| crystal | space group | theory | unit cell volume [Å³] | number of atoms in the cell | volume per atom [Å³] |
|---|---|---|---|---|---|
| TaMoSe4 | Pm | r2SCAN+rVV10 | 127.5 | 6 | 21.25 |